Calculated properties

C2/c Nb2O5(100) on R-3m Ba3As2O8(0001) | r2SCAN+rVV10 with HSE06 band edges | valence offset (film less substrate) -0.70 eV | conduction offset (film less substrate) -2.86 eV
TiTeSe<sub>4</sub> [#74] | r2SCAN+rVV10 | bulk over shear modulus 1.61 | longitudinal sound speed 3.61 km/s | transverse sound speed 2.10 km/s | mean sound speed 2.33 km/s | Debye temperature 235 K | minimum lattice thermal conductivity 0.50 W/(m K)